hexagonal W2Cu (space group P6_3/mmc)
functional: DFT (PBEsol)
unit cell volume: 85.56 Å³
number of formula units Z: 2

CoSc2O (space group R-3m)
functional: hybrid DFT (HSE06)
unit cell volume (hexagonal axes): 162.0 Å³
number of formula units Z: 3